Computed values

Formula, Space group, Method, Result
MgCr2Pd9, P4/mmm, r²SCAN, unit cell volume 178.7 Å³; number of atoms in the cell 12
LiAg2LaCl6, R3, r2SCAN+rVV10, "unit cell volume (hexagonal axes, Z = 3) 732.9 Å³"
RbAg2TlSe2, C2/m, PET-MAD-S 1.6 (machine-learned potential), cell volume V (48 atoms) 1349 Å³
YGe2, Fddd, GGA-PBEsol, conventional cell volume 507.0 Å³; number of formula units Z 8
body-centered cubic Al, -, GGA-PBEsol, cell volume V (2 atoms) 33.16 Å³
CrWFe2Ga4Ge4, I-42m, DFT-LDA, unit-cell volume 352.1 Å³; number of formula units Z 2
C15 ZrW2, -, r²SCAN, cell volume (24 atoms) 444.5 Å³
CuIn3P2Se2, P-4m2, r²SCAN, unit-cell volume (8 atoms) 201.4 Å³